Calculated properties

[r2SCAN] hexagonal Bi2MnHo6 (space group P-62m, hexagonal) (remark: 4f moments left out): net magnetic moment = 1.12 μB/formula unit
[rev-vdW-DF2] orthorhombic CrZn2S4 (space group Aem2, orthorhombic) (remark: another spin order may be lower): net moment m per formula unit = 2.00 Bohr magnetons
[r2SCAN] trigonal RuULiO6 (space group P-31c, trigonal): net moment m per formula unit = 0.00 Bohr magnetons
[r2SCAN+rVV10] K2Mg7Sn2As8 (space group P-4m2): net moment = 0.00 μB/formula unit
[r2SCAN] monoclinic ZnSrSb3 (space group C2/m, monoclinic): total magnetization = 0.00 μB per formula unit
[r2SCAN+rVV10] monoclinic Cd2Ba3P4 (space group C2/m, monoclinic): total spin moment per formula unit = 0.00 μB
[PBEsol] cubic CoTi (space group Pm-3m, cubic): total magnetization = 0.71 μB per formula unit
[r2SCAN] tetragonal MnGdSi (space group P4/nmm, tetragonal): net magnetic moment = 9.66 μB/formula unit
[r2SCANh] monoclinic Zn16TeSe15 (space group Cm, monoclinic): total spin moment = 0.00 μB per formula unit
[LDA] orthorhombic Ni3O2F4 (space group Pmn21, orthorhombic) (remark: not the ground state): net magnetic moment = 3.91 μB/formula unit
[PBEsol+SOC] orthorhombic Ni5FeMnCr (space group Immm, orthorhombic) (remark: doubtful; another spin order may be lower): total spin moment per formula unit = 5.45 μB
[r2SCAN] tetragonal RhLi2As (space group P4/nmm, tetragonal) (remark: the magnetic order is undecided): magnetic moment per formula unit = 0.00 μB
[PBEsol] monoclinic NiCo3Rh2 (space group C2/m, monoclinic) (remark: another spin order may be lower): net magnetic moment = 6.48 μB per formula unit
[r2SCAN] rhombohedral TaCrN2 (space group R-3m, rhombohedral) (remark: other calculations of this phase find no net moment): magnetic moment = 1.92 μB/formula unit
[RPBE] monoclinic FeK2Ge3Se8 (space group P21, monoclinic) (remark: it relaxed far from the starting structure): net magnetic moment = 0.00 μB/formula unit
[r2SCAN] hexagonal Ti4Mg3N2 (space group P63/mmc, hexagonal): net magnetic moment = 0.00 μB/formula unit
[r2SCAN] orthorhombic RuCr (space group Pmma, orthorhombic): magnetic moment per formula unit = 0.00 μB
[rev-vdW-DF2] CrNiCl3Br3 (space group R3) (remark: another spin order may be lower): net moment = 1.98 μB/formula unit
[r2SCAN] orthorhombic Cr2LiN3 (space group Cmcm, orthorhombic): magnetic moment per formula unit = 0.00 μB
[r2SCAN] monoclinic NiZnMg2O4 (space group Pm, monoclinic) (remark: another spin order may be lower): total spin moment = 2.0 μB/formula unit
[HSE06] orthorhombic GaAg2LaSe4 (space group I222, orthorhombic): net moment m per formula unit = 0.00 Bohr magnetons
[HSE06] rhombohedral MnBaO3 (space group R3m, rhombohedral) (remark: another spin order may be lower): total spin moment = 1.0 μB per formula unit
[r2SCAN+rVV10] monoclinic NbNa3Br7 (space group Cm, monoclinic): magnetic moment per formula unit = 0.00 μB
[AM05] rhombohedral FeLaO3 (remark: other calculations of this phase find no net moment): total magnetic moment = 3.68 μB/formula unit
[rev-vdW-DF2] rhombohedral NaSbN2 (space group R3m, rhombohedral): magnetic moment = 0.00 μB/formula unit
[r2SCAN] Ce2InO2 (space group I4/mmm): total magnetic moment = 0.00 μB/formula unit
[r2SCAN+D4] CeCo3B2 (space group P6/mmm): net moment = 0.01 μB/formula unit
[LAK] orthorhombic VSnHf2O8 (space group Cmm2, orthorhombic) (remark: another spin order may be lower): total spin moment = 1.00 μB/formula unit
[HSE06] orthorhombic NbVTaTiO8 (space group Pmm2, orthorhombic) (remark: another spin order may be lower): total spin moment = 3.0 μB/formula unit
[PBEsol] tetragonal ZnEu2Ge2OS6 (space group P-421m, tetragonal) (remark: in its own antiferromagnetic order): total spin moment per formula unit = 0.00 μB
[LDA] tetragonal RhFe2Zr3 (space group P4/mmm, tetragonal): total magnetic moment per formula unit = 0.57 μB
[PBEsol] triclinic Ni2CoB (space group P1, triclinic) (remark: another spin order may be lower): net moment per formula unit = 1.10 μB